Simulation summary

With MACE-MPA-0 (machine-learned potential), we obtain for TiTa2WCo8 (P3m1) a unit cell volume of 150.0 Å³ and a number of formula units Z of 1. Calculations on Ga3AlP2As2 (Fmm2) with DFT (PBEsol) yield a unit cell volume of 685.2 Å³, a number of atoms in the cell of 32 and a volume per atom of 21.41 Å³. With DFT (PBE), we obtain for LiTi2B6 (P6/mmm) a unit cell volume of 76.86 Å³ and a number of formula units Z of 1. Calculations on K4Y3US8 (R-3m) with r²SCAN+rVV10 yield a unit cell volume (hexagonal axes) of 1245 Å³ and a number of formula units Z of 3. With r2SCAN meta-GGA, we obtain for Li4Gd3Si4 (Immm) a unit cell volume of 412.3 Å³ and a number of formula units Z of 2. Calculations on Si (P4_32_12) with DFT (PBEsol) yield a unit cell volume of 214.7 Å³, a number of atoms in the cell of 12 and a volume per atom of 17.89 Å³. With HSE06 hybrid DFT, we obtain for CdAsP (I2_12_12_1) a unit cell volume of 287.0 Å³, a number of formula units Z of 4 and a volume per atom of 23.92 Å³. With HSE06 hybrid DFT, we obtain for PbHfO3 (C2/m) a unit cell volume of 306.1 Å³ and a number of formula units Z of 4. With MACE-MPA-0 (machine-learned potential), we obtain for LaSc2AlO6 (Pmn2_1) a unit cell volume of 247.1 Å³ and a number of formula units Z of 2. Calculations on Sc3CuO (Pm-3m) with r2SCAN meta-GGA yield a unit cell volume of 80.72 Å³ and a number of formula units Z of 1. With r2SCAN meta-GGA, we obtain for RhSi (P-62m) a unit cell volume (6 atoms) of 91.86 Å³ and a volume per atom of 15.31 Å³. With MS2, we obtain for Nb6CoCu (Pm-3) a unit cell volume (8 atoms) of 131.2 Å³. Calculations on In4Se5S (I-4m2) with r²SCAN+rVV10 yield a unit cell volume of 2109 Å³ and a number of formula units Z of 8. With r2SCAN meta-GGA, we obtain for Ru3Al5 (I4mm) a unit cell volume (16 atoms) of 223.4 Å³. With DFT (PBEsol), we obtain for double perovskite Ba2ZnUO6 a unit cell volume of 581.5 Å³, a number of formula units Z of 4 and a volume per atom of 14.54 Å³. With r2SCAN meta-GGA, we obtain for Ba2GaSn3 (Pmm2) a unit cell volume (Z = 1) of 204.6 Å³. With r2SCAN meta-GGA, we obtain for Sb2O3 (Fd-3m) a unit cell volume of 1444 Å³ and a number of atoms in the cell of 80. With r2SCAN meta-GGA, we obtain for U2Nb2O11 (C2/m) a unit cell volume (30 atoms) of 406.2 Å³ and a volume per atom of 13.54 Å³. With DFT (PBEsol), we obtain for YSb2O4Cl (P4/mmm) a unit cell volume of 121.4 Å³ and a number of formula units Z of 1. With r2SCAN meta-GGA, we obtain for LuHg8Ga (R-3m) a unit cell volume (hexagonal axes, 30 atoms) of 706.2 Å³ and a volume per atom of 23.54 Å³. Calculations on La2MnH7 (R-3m) with DFT (PBE) yield a unit cell volume (hexagonal axes, Z = 3) of 437.1 Å³. With r²SCAN+rVV10, we obtain for ReBr4 (C2/m) a unit cell volume (Z = 4) of 534.6 Å³. With r²SCAN+rVV10, we obtain for Sb2TeS5 (P2_1/m) a unit cell volume of 449.4 Å³, a number of formula units Z of 2 and a volume per atom of 28.09 Å³. With r2SCAN meta-GGA, we obtain for Cu2ZnMo2O8 (P2_1/c) a unit cell volume of 355.4 Å³ and a number of atoms in the cell of 26.